Calculated properties

tetragonal In-Al compound InAl4 in #139 was studied in PET-OMat-S (machine-learned potential) (remark: without LO-TO splitting), where its ω_max(Γ) equals 280 cm^-1.

tetragonal Pt2Si (+2.25% shear strain between [100] and [001]) was studied in SevenNet-l3i5 (machine-learned potential) (remark: doubtful: this method may have relaxed the cell to another structure than the given one; without LO-TO splitting), where its ω_max(Γ) equals 295 cm^-1.